Calculated properties

When CuInMg$_2$Se$_4$ in Cm is calculated with HSE06+SOC, the intrinsic conductivity normalised by the relaxation time τ at 600 K is 0.00028 ×10¹⁸ per Ω m s and the intrinsic conductivity normalised by the relaxation time τ at 900 K is 0.014 ×10¹⁸ per Ω m s. When GeLa$_2$Ni$_3$ in P-6m2 (under biaxial strain of -1% in the (0001) plane) is calculated with DFT-HSE06, the calculated energy band gap is 0.00 eV.